orthorhombic Ru₃Rh₂CoAl₆ [Immm, #71], (001)-oriented surface, film thickness 18.8 Å
functional: HSE
calculated energy gap: 0.00 eV

zircon lutetium orthovanadate, Mg_Lu, in the growth regime where the defect forms most readily
functional: r²SCAN with HSE06 band edges
remark: further charges may be stable
E_form at the VBM (q = +1): 2.62 eV
E_form at the VBM (q = 0): 2.54 eV
E_form at the VBM (q = -1): 3.50 eV

monoclinic AgSnO(AsO₄) [C2/c, #15], Ag 3d5/2 core-level photoemission
functional: HSE
E_B measured from E_VBM: 363.82 eV

orthorhombic Sr₂Zn₃Al₅ [Ibam, #72]
functional: r²SCAN
Sr 4d contribution to N(E_F) in states per eV per Sr atom: 0.42
Zn 3d contribution to N(E_F) in states per eV per Zn atom: 0.012
Al 3p contribution to N(E_F) in states per eV per Al atom: 0.38

ZrSiS(001)/Ac(100)
functional: r²SCAN+rVV10
work of separation: 1.49 J/m²
smallest cross-interface atomic separation: 2.98 angstrom
contact potential difference: 2.23 eV

rhombohedral FeCo₆ [R-3, #148]
functional: r²SCAN
Fe 3d contribution to N(E_F) in states per eV per Fe atom: 0.43
Co 3d contribution to N(E_F) in states per eV per Co atom: 0.82

Pt2S3Se [C2/m]
functional: OFR2
remark: doubtful
electron band mass: 0.68 m₀

rhombohedral K₄PbF₆ [R-3c, #167], Vac_K× (8-fold site), simulation box of 44 atoms
functional: GGA-PBEsol
remark: doubtful: the cell's symmetry or starting geometry may have kept it from a lower structure
largest local spin magnetic moment μ_spin: 0.093 μ_B

hexagonal Bi₂Cr₃O₈ [P6₃mc, #186]
functional: r²SCAN+U
bulk modulus K: 57 GPa

Pb6S5Se [C2/m], -1.6% uniaxial strain along [100]
functional: M06-SX
calculated energy gap: 0.73 eV

monoclinic Zr₂Mo₂C₃ [C2/m, #12]
functional: r²SCAN
critical temperature for superconductivity with Coulomb parameter μ* = 0.10: 3.3 K
critical temperature for superconductivity with Coulomb parameter μ* = 0.16: 0.99 K

Fr2LiScF6 [Fm-3m]
functional: r²SCAN
electron DOS effective mass: 33 m₀
effective density of states for electrons at T = 300 K: 4.7e+21 cm^-3
ΔE to next CB: 0.00 eV
effective mass (holes): 4.2 m₀
effective hole mass for density of states calculations: 21 m₀
hole effective density of states (Nv) at 300 K: 2.4e+21 cm^-3

tetragonal Na₂MgTiSe₄ [I-4, #82], 1 GPa
functional: HSE
a: 6.531 angstrom
unit-cell edge length c: 10.48 angstrom
mass per unit volume: 3.225 g cm⁻³
mean nearest-neighbor separation: 2.522 angstrom
average distance from the Ti site to its 4 nearest neighbors: 2.376 angstrom

RbHI2 [C2/c]
functional: rVV10
hole effective mass m_h* harmonically averaged over directions: 0.752 m₀
G_VRH: 3.12 GPa
E_Hill: 8.48 GPa
ν_VRH: 0.358
longitudinal wave speed c_L in a polycrystal: 2.000 km s⁻¹

La5Ni2Sb [I4/mcm]
functional: r²SCAN
mean Bader basin volume V_Bader of La: 26.9 Å^3
mean Bader basin volume V_Bader of Ni: 25.6 Å^3
mean Bader basin volume V_Bader of Sb: 41.0 Å^3

rhombohedral BeCd₂ZnSe₄ [R3m, #160]
functional: PET-OMAD-S (machine-learned potential)
lowest optical phonon frequency at Γ (imaginary shown as negative): 28.16 cm^-1
lattice thermal conductivity (κ_xx + κ_yy + κ_zz)/3 at 300 K: 3.826 W/m-K
lattice thermal conductivity perpendicular to the c axis at 300 K: 4.586 W/m-K
phonon thermal conductivity along the c-axis at 300 K: 2.306 W/m-K
κ_l,avg (300 K, no isotope scattering): 3.916 W/m-K